Calculations on CuZrGe (space group I4/mmm) with hybrid DFT (HSE06) yield a conventional cell volume (12 atoms) of 197.0 Å³.

Calculations on SnSiC2 (space group P-4m2) with MACE-MPA-0 (machine-learned potential) yield a unit cell volume of 53.16 Å³ and a number of atoms in the cell of 4.

With PET-MAD-S 1.6 (machine-learned potential), we obtain for Rb2Na2MgCd3Bi4 (space group Fmm2) a unit cell volume of 1621 Å³, a number of formula units Z of 4 and a volume per atom of 33.77 Å³.

With DFT (r2SCAN), we obtain for TiCo2P2 (space group P-3m1) a unit-cell volume (5 atoms) of 64.09 Å³.